First-principles data

BaNi$_2$SbAs (P4/nmm, No. 129) by r2SCAN -> permittivity at 633 nm (ε1) -2.3, permittivity at 633 nm (ε2) 7.9
CaHfAu4 (P4/mmm) by r2SCAN -> permittivity at 633 nm (ε1) -1.5, permittivity at 633 nm (ε2) 13
Ta$_2$NiS$_6$ (C2/m, No. 12) by r2SCAN+rVV10 -> permittivity at 633 nm (ε1) 11, permittivity at 633 nm (ε2) 5.8
Ni$_2$RuZnC (P4/mmm, No. 123) by r2SCAN -> permittivity at 633 nm (ε1) -3.0, permittivity at 633 nm (ε2) 25
Sr3Pd2Ga3 (Cmcm) by r2SCAN -> permittivity at 633 nm (ε1) -6.3, permittivity at 633 nm (ε2) 12
Sn$_4$Se$_3$S$_2$ (C2/m, No. 12) by r2SCAN+rVV10 -> permittivity at 633 nm (ε1) 15, permittivity at 633 nm (ε2) 8.7
CrNiRhPt (Pmmm) by r2SCAN -> permittivity at 633 nm (ε1) -3.8, permittivity at 633 nm (ε2) 41
BaAgAlSn$_2$ (I$\bar{4}$m2, No. 119) by r2SCAN -> permittivity at 633 nm (ε1) 4.4, permittivity at 633 nm (ε2) 24
Ba$_2$RuNbO$_6$ (Fm$\bar{3}$m, No. 225) by r2SCAN -> permittivity at 633 nm (ε1) 12, permittivity at 633 nm (ε2) 2.2
Ba$_2$Au$_3$ZnGa$_4$ (P$\bar{4}$m2, No. 115) by r2SCAN -> permittivity at 633 nm (ε1) -9.8, permittivity at 633 nm (ε2) 21
Sc$_2$RuGa (P4/mmm, No. 123) by r2SCAN -> permittivity at 633 nm (ε1) 1.2, permittivity at 633 nm (ε2) 23
Ca$_4$MgAg$_5$ (P4/mmm, No. 123) by r2SCAN -> permittivity at 633 nm (ε1) -13, permittivity at 633 nm (ε2) 9.6
Sr2Cu3AuSb4 (P-4m2) by r2SCAN -> permittivity at 633 nm (ε1) 9.9, permittivity at 633 nm (ε2) 9.8
Y$_2$Pt$_4$AgGe$_3$ (P$\bar{4}$m2, No. 115) by r2SCAN -> permittivity at 633 nm (ε1) -2.9, permittivity at 633 nm (ε2) 9.5
Hf2NbB6 (P6/mmm) by r2SCAN -> permittivity at 633 nm (ε1) 0.77, permittivity at 633 nm (ε2) 13
Cu$_2$SiSe$_3$ (Imm2, No. 44) by r2SCAN -> permittivity at 633 nm (ε1) 9.8, permittivity at 633 nm (ε2) 2.4